crystal  symmetry  functional  result
rhombohedral AlCl₆Li₃  R3  r2SCAN+rVV10  cell volume (hexagonal axes) 710.1 Å³; number of formula units Z 3
tetragonal MgTe₈Zn₇  I4̄2m  DFT-r2SCAN  volume of the conventional unit cell 933.7 Å³; number of formula units Z 2
rhombohedral AlCo₄Ga₃  R3̄m  MACE-MPA-0 (machine-learned potential)  unit cell volume (hexagonal axes) 284.6 Å³; number of formula units Z 3; volume per atom 11.86 Å³
Cr12CoRu3  Fm-3  SevenNet-0 (machine-learned potential)  unit cell volume 781.8 Å³; number of atoms in the cell 64; volume per atom 12.22 Å³
rhombohedral B₂S₆SrZr  R3̄  DFT-r2SCAN  unit cell volume (hexagonal axes, 30 atoms) 680.4 Å³
orthorhombic CDA  -  DFT-PBEsol  volume of the conventional unit cell 1003 Å³; number of formula units Z 8
BiAuO3  Pbcm  DFT-r2SCAN  unit cell volume 296.6 Å³; number of atoms in the cell 20; volume per atom 14.83 Å³
rhombohedral GaHf₂Mn₃  R3̄m  PET-OMat-S (machine-learned potential)  conventional cell volume (hexagonal axes) 262.3 Å³; number of formula units Z 3